First-principles data

Formula, Space group, Functional, Result
AgInTe2, P3m1, MACE-MPA-0 (machine-learned potential), cell volume (4 atoms) 140.8 Å³
CuPt₂Ti₂, P4/mbm, r²SCAN, cell volume (10 atoms) 158.9 Å³; volume per atom 15.89 Å³
GaNiZn₂, P4/mmm, GGA-PBE, cell volume 57.77 Å³; number of formula units Z 1; volume per atom 14.44 Å³
LiLuSn, P6₃mc, r²SCAN, cell volume 130.9 Å³; number of formula units Z 2
CuAu-I-type platinum manganese, -, PBE0, cell volume (Z = 1) 30.18 Å³; volume per atom 15.09 Å³
"cobalt(II,III) sulfide", Fd3̄m, GGA-PBEsol, cell volume 766.6 Å³; number of formula units Z 8
LiSe₂Sm, R3̄m, r²SCAN, "cell volume (hexagonal axes, Z = 3) 290.6 Å³"
As₃Mg₃Pb₂Sb₃Sn, Cm, PET-MAD-S 1.6 (machine-learned potential), cell volume 766.8 Å³; number of atoms in the cell 24